DFT results

Zn6S2Se3Te (P3m1); PET-OMat-S (machine-learned potential); bulk modulus: 56 GPa
La2Se3S (Imm2); DFT (PBEsol); bulk modulus: 48 GPa
AlSc3 (P6_3/mmc); r2SCAN meta-GGA; bulk modulus: 69 GPa
Sn2Ti3Zr3Ge (P-62m); PET-OMat-S (machine-learned potential); bulk modulus: 112 GPa
Al3Nb2Ti13Sb9 (P6_3/mcm); r2SCAN meta-GGA; bulk modulus: 126 GPa
AuLa3C (C2/m); r2SCAN meta-GGA; bulk modulus: 49 GPa
ordered PtGe0.5Si0.5 (P2_1/m); r2SCAN meta-GGA; bulk modulus: 169 GPa
SnPd2Ca2 (Fdd2); r2SCAN meta-GGA; bulk modulus: 60 GPa
SnPtGe (F-43m); r2SCAN meta-GGA; bulk modulus: 116 GPa
Al3Co2Nb3 (P-62m); DFT (PBEsol); bulk modulus: 169 GPa
Co2Pd3Pt5Cu6 (P1); PET-OMat-S (machine-learned potential); bulk modulus: 177 GPa
KLiCdO2 (C2/m); MACE-MPA-0+D3(BJ) (machine-learned potential); bulk modulus: 49 GPa